Computed values

Li3CuO2 in Ibam by DFT-r2SCAN → cell volume (Z = 4) 218.9 Å³, volume per atom 9.120 Å³
Ti2Co2NiSi4 in P-3m1 by MACE-MPA-0 (machine-learned potential) → unit cell volume (Z = 1) 127.7 Å³
Mn2FePtNi12 in Pmmm by PET-OMat-S (machine-learned potential) → volume of the unit cell (16 atoms) 183.0 Å³
NaIn2Br3 in Immm by PET-MAD-S 1.6 (machine-learned potential) → unit-cell volume (Z = 2) 395.6 Å³
LaCuAl in P-6m2 by optB88-vdW → unit cell volume (3 atoms) 68.82 Å³
BaAl2O(BO3)2 in P21/m by DFT-r2SCAN → volume of the conventional unit cell (24 atoms) 308.9 Å³
Zn2SSe in P3m1 by DFT (LDA) → volume of the unit cell 82.14 Å³, number of formula units Z 1
Nb2Co3Ga in P63/mmc by DFT-r2SCAN → volume of the conventional unit cell (12 atoms) 164.6 Å³
Mg2ZnN2 in Cc by DFT-HSE06 → unit cell volume 232.8 Å³, number of atoms in the cell 20
MgHg5S3Se3 in P3m1 by DFT-PBEsol → unit-cell volume 320.5 Å³, number of formula units Z 1
ZrPdSn in F-43m by DFT-HSE06 → cell volume V (12 atoms) 254.8 Å³
K2C2O4 in Pbam by r2SCAN+rVV10 → unit cell volume (Z = 2) 220.6 Å³, volume per atom 13.79 Å³